Calculated properties

[PET-OMat-S (machine-learned potential)] BaLaCuS2Se in Cmcm: unit cell volume (Z = 4) = 648.0 Å³, volume per atom = 27.00 Å³
[MACE-MPA-0 (machine-learned potential)] Cs2ZrBr3I3 in R3m, #160: conventional cell volume (hexagonal axes, Z = 3) = 1208 Å³
[PBEsol] BaSrHf2Ag4Bi4 in R3m, #160: unit cell volume (hexagonal axes) = 1006 Å³, number of atoms in the cell = 36, volume per atom = 27.94 Å³
[PBEsol] TiTaMg2 in P4/mmm, #123: volume of the conventional unit cell (Z = 1) = 74.31 Å³